- CaGa4Ir4La in P4/mmm, no. 123: r²SCAN DOS at the Fermi level (SOC included) 0.53 per eV per atom
- In3Pd12W in P4/mmm, no. 123: r²SCAN DOS at the Fermi level (SOC included) 0.39 per eV per atom
- BaPdRhSn2 in I-4m2, no. 119: r²SCAN DOS at the Fermi level (SOC included) 0.63 per eV per atom
- BiMgY2 in P4/mmm, no. 123: r2SCAN+rVV10 DOS at the Fermi level (SOC included) 0.15 per eV per atom
- GaNiSb in F-43m, no. 216: r²SCAN DOS at the Fermi level (SOC included) 0.34 per eV per atom
- HfTi5Mn4 in P4/mmm: r²SCAN DOS at the Fermi level (SOC included) 1.05 per eV per atom, SOC-corrected cohesive energy 4.28 eV atom⁻¹
- Zr4PtAl in I422: r²SCAN DOS at the Fermi level (SOC included) 0.81 per eV per atom, SOC-corrected cohesive energy 5.77 eV atom⁻¹
- Fr2CuO2 in I4/mmm: r2SCAN+rVV10 DOS at the Fermi level (SOC included) 0.66 per eV per atom
- Tl2AcOs3O12 in R-3m: r²SCAN DOS at the Fermi level (SOC included) 0.38 per eV per atom